Simulation summary

Compound; Space group; Method; Unit-cell volume (24 atoms) [Å³]
orthorhombic SnHfO4; Pmma, no. 51; HSE06; 295.4